[r2SCAN shifted to the HSE06 gap] europium(II) tungstate (I4_1/a): long-wavelength refractive index = 2.44, optical permittivity ε_opt = 5.96, real refractive index (589 nm) = 2.16, optical anisotropy Δn in the long-wavelength limit = 0.111, Δn(589 nm) = 0.526, direct-transition absorption onset at α = 1 × 10⁴ cm⁻¹ = 1.74 eV; vs experimental value: electronic permittivity 3.24 (scheelite type)
[r2SCAN+rVV10 shifted to the HSE06 gap] Na2MnSe2 (Ibam): long-wavelength refractive index = 2.18, optical permittivity ε_opt = 4.75, real refractive index (589 nm) = 2.32, optical anisotropy Δn in the long-wavelength limit = 0.126, Δn(589 nm) = 0.156, V_d = 11
[r2SCAN shifted to the HSE06 gap] PtIrO4 (I41md): long-wavelength refractive index = 4.23, optical permittivity ε_opt = 17.9, real refractive index (589 nm) = 1.93, optical anisotropy Δn in the long-wavelength limit = 0.359, Δn(589 nm) = 0.337, direct-transition absorption onset at α = 1 × 10⁴ cm⁻¹ = 1.27 eV
[r2SCAN shifted to the HSE06 gap] FrCuZrS3 (Cmcm): long-wavelength refractive index = 2.59, optical permittivity ε_opt = 6.70, real refractive index (589 nm) = 2.96, optical anisotropy Δn in the long-wavelength limit = 0.393, Δn(589 nm) = 0.681, direct-transition absorption onset at α = 1 × 10⁴ cm⁻¹ = 1.57 eV
[r2SCAN shifted to the HSE06 gap] PbZnTi2O6 (C2/c): long-wavelength refractive index = 2.08, optical permittivity ε_opt = 4.31, real refractive index (589 nm) = 2.14, optical anisotropy Δn in the long-wavelength limit = 0.109, Δn(589 nm) = 0.122, V_d = 22
[r2SCAN shifted to the HSE06 gap] KRaBiO4 (I4mm): long-wavelength refractive index = 2.05, optical permittivity ε_opt = 4.18, real refractive index (589 nm) = 2.16, optical anisotropy Δn in the long-wavelength limit = 0.102, Δn(589 nm) = 0.120, direct-transition absorption onset at α = 1 × 10⁴ cm⁻¹ = 2.74 eV
[r2SCAN+rVV10 shifted to the HSE06 gap] ordered Cs2Te0.5Se0.5 (P4/mmm): long-wavelength refractive index = 1.90, optical permittivity ε_opt = 3.61, real refractive index (589 nm) = 2.01, optical anisotropy Δn in the long-wavelength limit = 0.005, Δn(589 nm) = 0.008, direct-transition absorption onset at α = 1 × 10⁴ cm⁻¹ = 3.16 eV
[r2SCAN shifted to the HSE06 gap] Er3Ga5O12 (Ia-3d) (remark: 4f levels left out): long-wavelength refractive index = 1.89, optical permittivity ε_opt = 3.57, real refractive index (589 nm) = 1.91, V_d = 50, direct-transition absorption onset at α = 1 × 10⁴ cm⁻¹ = 5.34 eV, theoretical E_onset − E_g = 0.02 eV
[r2SCAN shifted to the HSE06 gap] MnSc2NpO8 (Cmmm): long-wavelength refractive index = 2.33, optical permittivity ε_opt = 5.43, real refractive index (589 nm) = 2.45, optical anisotropy Δn in the long-wavelength limit = 0.333, Δn(589 nm) = 0.391, V_d = 14
[r2SCAN shifted to the HSE06 gap] monoclinic rubidium bichromate (P2_1/c): long-wavelength refractive index = 1.85, optical permittivity ε_opt = 3.43, real refractive index (589 nm) = 1.91, optical anisotropy Δn in the long-wavelength limit = 0.095, Δn(589 nm) = 0.106, V_d = 19; vs experimental value: Rb2Cr2O7 (phase not stated): refractive index 1.824 (at 589 nm, greatest principal value)
[r2SCAN shifted to the HSE06 gap] Sr2V2O4(SeO3)3 (P2_1/c): long-wavelength refractive index = 1.90, optical permittivity ε_opt = 3.61, real refractive index (589 nm) = 1.95, optical anisotropy Δn in the long-wavelength limit = 0.127, Δn(589 nm) = 0.142, V_d = 27
[r2SCAN shifted to the HSE06 gap+SOC] C6H16Br4N2Pb (P2_1/c): long-wavelength refractive index = 1.84, optical permittivity ε_opt = 3.39, real refractive index (589 nm) = 1.94, optical anisotropy Δn in the long-wavelength limit = 0.054, Δn(589 nm) = 0.096, direct-transition absorption onset at α = 1 × 10⁴ cm⁻¹ = 2.56 eV
[r2SCAN+rVV10 shifted to the HSE06 gap] C9H9NO3S (P-1): long-wavelength refractive index = 1.78, optical permittivity ε_opt = 3.18, real refractive index (589 nm) = 1.84, optical anisotropy Δn in the long-wavelength limit = 0.336, Δn(589 nm) = 0.409, V_d = 16
[r2SCAN shifted to the HSE06 gap] RbMnNpO6 (P312): long-wavelength refractive index = 2.05, optical permittivity ε_opt = 4.20, real refractive index (589 nm) = 2.14, optical anisotropy Δn in the long-wavelength limit = 0.283, Δn(589 nm) = 0.338, V_d = 15
[r2SCAN+U shifted to the HSE06 gap] BaInCrF6 (P3m1): long-wavelength refractive index = 1.75, optical permittivity ε_opt = 3.07, real refractive index (589 nm) = 1.79, optical anisotropy Δn in the long-wavelength limit = 0.024, Δn(589 nm) = 0.022, V_d = 28
[r2SCAN+rVV10 shifted to the HSE06 gap] C12H36Br2P4Tc (I-42m): long-wavelength refractive index = 1.77, optical permittivity ε_opt = 3.12, real refractive index (589 nm) = 1.80, optical anisotropy Δn in the long-wavelength limit = 0.014, Δn(589 nm) = 0.018, direct-transition absorption onset at α = 1 × 10⁴ cm⁻¹ = 2.86 eV
[r2SCAN+rVV10 shifted to the HSE06 gap] Ba2ErInS5 (Cmc21): long-wavelength refractive index = 2.31, optical permittivity ε_opt = 5.34, real refractive index (589 nm) = 2.43, optical anisotropy Δn in the long-wavelength limit = 0.040, Δn(589 nm) = 0.051, V_d = 13
[r2SCAN+rVV10 shifted to the HSE06 gap] Ga2SiTe (I-42d): long-wavelength refractive index = 3.38, optical permittivity ε_opt = 11.4, real refractive index (589 nm) = 4.21, optical anisotropy Δn in the long-wavelength limit = 0.034, Δn(589 nm) = 0.019, direct-transition absorption onset at α = 1 × 10⁴ cm⁻¹ = 1.90 eV
[r2SCAN+U shifted to the HSE06 gap] La2CrO5 (Pnma): long-wavelength refractive index = 2.03, optical permittivity ε_opt = 4.12, real refractive index (589 nm) = 2.08, optical anisotropy Δn in the long-wavelength limit = 0.040, Δn(589 nm) = 0.050, V_d = 25
[r2SCAN+rVV10 shifted to the HSE06 gap] CdHF (Fmmm): long-wavelength refractive index = 2.19, optical permittivity ε_opt = 4.81, real refractive index (589 nm) = 2.06, optical anisotropy Δn in the long-wavelength limit = 0.599, Δn(589 nm) = 0.368, direct-transition absorption onset at α = 1 × 10⁴ cm⁻¹ = 0.96 eV
[r2SCAN shifted to the HSE06 gap] Na3(H2SO4)(HSO4)3 (P1): long-wavelength refractive index = 1.52, optical permittivity ε_opt = 2.31, real refractive index (589 nm) = 1.53, optical anisotropy Δn in the long-wavelength limit = 0.047, Δn(589 nm) = 0.048, V_d = 88
[r2SCAN shifted to the HSE06 gap] RbPbPaO5 (C2/c): long-wavelength refractive index = 1.95, optical permittivity ε_opt = 3.82, real refractive index (589 nm) = 2.03, optical anisotropy Δn in the long-wavelength limit = 0.045, Δn(589 nm) = 0.054, V_d = 15
[r2SCAN shifted to the HSE06 gap] AcZnIO6 (P312): long-wavelength refractive index = 1.85, optical permittivity ε_opt = 3.42, real refractive index (589 nm) = 1.87, optical anisotropy Δn in the long-wavelength limit = 0.005, Δn(589 nm) = 0.006, V_d = 46
[r2SCAN shifted to the HSE06 gap] TmMo2O7F (P2/c): long-wavelength refractive index = 2.04, optical permittivity ε_opt = 4.18, real refractive index (589 nm) = 2.10, optical anisotropy Δn in the long-wavelength limit = 0.023, Δn(589 nm) = 0.031, V_d = 24
[r2SCAN shifted to the HSE06 gap] KBa2Ga2F11 (I4/mmm): long-wavelength refractive index = 1.45, optical permittivity ε_opt = 2.09, real refractive index (589 nm) = 1.45, optical anisotropy Δn in the long-wavelength limit = 0.004, Δn(589 nm) = 0.004, V_d = 99
[r2SCAN+rVV10 shifted to the HSE06 gap] Au(HF2)F4 (C2): long-wavelength refractive index = 1.81, optical permittivity ε_opt = 3.29, real refractive index (589 nm) = 1.86, optical anisotropy Δn in the long-wavelength limit = 0.133, Δn(589 nm) = 0.147, V_d = 21
[r2SCAN+U shifted to the HSE06 gap] Ba2MnMoO6 (R-3m): long-wavelength refractive index = 2.30, optical permittivity ε_opt = 5.29, real refractive index (589 nm) = 2.77, optical anisotropy Δn in the long-wavelength limit = 0.068, Δn(589 nm) = 0.177, direct-transition absorption onset at α = 1 × 10⁴ cm⁻¹ = 2.05 eV
[r2SCAN shifted to the HSE06 gap] YAsO3 (R3m): long-wavelength refractive index = 1.81, optical permittivity ε_opt = 3.26, real refractive index (589 nm) = 1.84, optical anisotropy Δn in the long-wavelength limit = 0.061, Δn(589 nm) = 0.068, V_d = 36
[r2SCAN shifted to the HSE06 gap] magnesium tin nitride (I-42d): long-wavelength refractive index = 2.30, optical permittivity ε_opt = 5.28, real refractive index (589 nm) = 2.53, optical anisotropy Δn in the long-wavelength limit = 0.019, Δn(589 nm) = 0.026, direct-transition absorption onset at α = 1 × 10⁴ cm⁻¹ = 2.19 eV
[r2SCAN shifted to the HSE06 gap] bismuth orthovanadate (Cmcm): long-wavelength refractive index = 2.18, optical permittivity ε_opt = 4.74, real refractive index (589 nm) = 2.27, optical anisotropy Δn in the long-wavelength limit = 0.078, Δn(589 nm) = 0.084, V_d = 16; vs experimental value: BiVO4 (phase not stated): refractive index 2.45 (single crystal, at 670 nm, mean refractive index)
[r2SCAN+rVV10 shifted to the HSE06 gap] C10H14Cl2MnN2O2 (P-1): long-wavelength refractive index = 1.70, optical permittivity ε_opt = 2.90, real refractive index (589 nm) = 1.73, optical anisotropy Δn in the long-wavelength limit = 0.210, Δn(589 nm) = 0.226, V_d = 37
[r2SCAN shifted to the HSE06 gap] LaMnInS3 (Pnma): long-wavelength refractive index = 2.75, optical permittivity ε_opt = 7.58, real refractive index (589 nm) = 3.22, optical anisotropy Δn in the long-wavelength limit = 0.063, Δn(589 nm) = 0.289, direct-transition absorption onset at α = 1 × 10⁴ cm⁻¹ = 2.17 eV